{"formula": "Mo3SnS7Se", "sg": "P3m1", "xc": "r²SCAN+D3(BJ)", "cell volume per atom [Å³ per atom]": 19.3}
{"formula": "La2MnRh3Ge4", "sg": "P-4m2, no. 115", "xc": "r²SCAN", "elastic stiffness constant C11 [GPa]": 193, "elastic stiffness constant C12 [GPa]": 81.4, "elastic stiffness constant C13 [GPa]": 85.9, "elastic stiffness constant C33 [GPa]": 155, "elastic stiffness constant C44 [GPa]": 75.0, "elastic stiffness constant C66 [GPa]": 75.3}
{"formula": "HfPd4Al5", "sg": "P4/mmm, no. 123", "xc": "r²SCAN", "unscreened intraband plasma energy [eV]": 5.54, "lowest bare plasma energy over all polarisations [eV]": 4.96, "energy of the lowest-lying plasmon [eV]": 17.99, "−Re(ε)/Im(ε) at a wavelength of 633 nm": 0.49, "solar absorptance αs (opaque) [%]": 35, "luminous transmittance T_lum for a 10 nm thin film [%]": 38}
{"formula": "Ru2NiAl2", "sg": "I4mm", "case": "(110) surface, 6.2 Å film", "xc": "optB86b-vdW", "remark": "doubtful: it includes the strain energy of another functional's geometry", "surface energy γ [J m-2]": 2.25}
{"formula": "platinum diarsenide (100) [Pa-3] on cadmium sulfide (100) [F-43m]", "xc": "r²SCAN+rVV10", "work of separation per unit area [J m-2]": 1.22, "shortest interatomic distance across the interface [angstrom]": 2.41, "interfacial dipole [eV]": -1.39}
{"formula": "niobium carbide/indium phosphide (110) stack", "xc": "r²SCAN", "interface energy E_int [J m-2]": 0.57}
{"formula": "BiSb3O9", "sg": "P21/m", "xc": "r²SCAN", "effective electron mass in the b direction [mₑ]": 1.2, "electron m* at 10° relative to [10−1] [mₑ]": 1.4, "CB effective mass me* at 23° from the a* direction [mₑ]": 1.6}
{"formula": "UNiP2", "sg": "P4/nmm", "xc": "PET-OMat-S (machine-learned potential)", "cell volume per atom [Å³ per atom]": 15.8}